Simulation summary

1. FeRbTe₂ [Cccm]: r2SCAN+rVV10 density 4.90 g/cm³, cohesive energy 3.30 eV/atom
2. Tc4Pt2H [Cm]: DFT (r2SCAN) density 14.66 g/cm³, energy above competing phases 119 meV/atom, cohesive energy 5.66 eV/atom, states at Fermi level 0.65 per eV per atom
3. As₁₂Rh₃Ru [R-3]: a learned potential, Reuss's bound at 300 K, on a structure that the potential relaxed and DFT didn't Reuss bulk modulus at 300 K by a learned potential 134 GPa
4. wurtzite CdS [P63mc], +0.5% biaxial strain in the (0001) plane: DFT (PBE) energy relative to the unstrained cell 0.031 meV/atom, mean in-plane stress, positive in tension 0.466 GPa
5. Mn₂O₃Zn [P-3m1]: hybrid DFT (HSE06) largest atomic moment 4.24 μB, magnetisation 0.00 T, lead of parallel spins over the best other order -68 meV per magnetic atom
6. CoZn [P-6m2], +2.25% isotropic strain within the (0001) plane: DFT (PBEsol) lattice constant a 2.615 Å, density 8.621 g/cm³, mean distance to the nearest neighbour 2.523 Å, longest distance from Co to its first shell of neighbours 2.615 Å
7. MnPdSi [P-62m]: DFT (r2SCAN) volume 14.3 Å³ per atom
8. diaspore (aluminum oxyhydroxide): DFT (r2SCAN) formation energy -2.51 eV per atom [expt.: formation enthalpy = -1000 kJ/mol, or -2.591 eV/atom (α, orthorhombic, 298.15 K)]
9. Cr₃S₄V [P-1]: DFT (r2SCAN) largest atomic moment 3.33 μB, magnetisation 0.00 T, size of the spin polarisation at Fermi level 0.0 %, lead of parallel spins over the best other order -148 meV per magnetic atom
10. GaIn₃S₄ [Cm], nanosheet, 1L nanosheet: PBE+D3(BJ) cleavage energy 0.30 J/m²
11. LaBi [Fm-3m]: DFT (PBEsol) Poisson's ratio (Hill average) 0.273, longitudinal speed of sound in a polycrystal 3.320 km/s, transverse speed of sound in a polycrystal 1.855 km/s, elastic Debye temperature 187.6 K [expt.: Debye temperature = 179 K (NaCl type, calorimetric, extrapolated to 0 K)]
12. Al₃NP₂ [P3m1]: PET-OMat-S (machine-learned potential) lowest optical phonon at the zone centre (negative if imaginary) 90.18 cm⁻¹